First-principles data

When lutetium orthoaluminate (LuAlO3) in Imma is calculated with HSE06 hybrid DFT, the cell volume is 199.2 Å³, the number of formula units Z is 4 and the volume per atom is 9.959 Å³.
When In2PoS2 in I41md is calculated with r2SCAN+rVV10, the volume of the unit cell is 623.8 Å³ and the number of atoms in the cell is 20.
We ran GFN1-xTB (tight binding) on ordered Si0.5Sn0.5 in P63mc and found that its unit cell volume (4 atoms) is 110.0 Å³.
When BaIn2GeTe6 in I422 is calculated with r2SCAN+rVV10, the volume of the unit cell (Z = 4) is 1488 Å³.
We ran HSEsol on BiLa2SbScZr in Imm2 and found that its unit-cell volume (Z = 2) is 339.1 Å³.
When AlB2Ga2P5 in Cm is calculated with SOGGA11, the unit-cell volume (Z = 2) is 327.2 Å³.
When triiron tetraoxide (Fe3O4) in F-43m is calculated with DFT (PBEsol), the cell volume (56 atoms) is 576.2 Å³ and the volume per atom is 10.29 Å³.
When zinc-blende CdSe in F-43m is calculated with r2SCANh, the volume of the conventional unit cell is 229.8 Å³ and the number of formula units Z is 4.
We ran EAM (force field) on CoPd in Pm-3m and found that its unit cell volume (Z = 1) is 26.15 Å³.
When zinc-blende AlP in F-43m is calculated with PET-OMat-S+D3(BJ) (machine-learned potential), the conventional cell volume is 162.1 Å³, the number of atoms in the cell is 8 and the volume per atom is 20.26 Å³.
When AgAs2AuNa4 in C2/m is calculated with r2SCAN meta-GGA, the unit cell volume (Z = 2) is 360.6 Å³.
We ran r2SCAN+rVV10 on Hf3MgN4 in Pm-3m and found that its conventional cell volume (8 atoms) is 89.68 Å³.